First-principles data

Q: What does r2SCAN+rVV10 give for CaAl2Br8 in C2/c?
A: The unit-cell volume (Z = 4) is 1420 Å³.

Task: estimate the DFT (PBEsol) result for Al2CoCu2 in I4/mmm.
Answer: unit-cell volume 118.5 Å³ and number of atoms in the cell 10

Task: estimate the r2SCAN meta-GGA result for indium(I) chloride in Cmcm.
Answer: unit-cell volume (8 atoms) 236.0 Å³

Task: estimate the HSE06 hybrid DFT result for MgZn3Ge2O8 in R-3m.
Answer: unit-cell volume (hexagonal axes) 432.8 Å³ and number of atoms in the cell 42

Q: What does HSE06 hybrid DFT give for chalcopyrite cadmium silicon arsenide in I-42d?
A: The unit-cell volume (16 atoms) is 383.7 Å³.

Q: What does DFT (PBEsol) give for Au3Ni4In2 in C2/m?
A: The unit-cell volume (Z = 2) is 262.1 Å³.

Task: estimate the r2SCAN meta-GGA result for O1-cobalt dioxide in P-3m1.
Answer: unit-cell volume (Z = 1) 30.69 Å³

Q: What does DFT (PBEsol) give for Ti2SiGe in C2/m?
A: The unit-cell volume is 119.1 Å³ and the number of formula units Z is 2.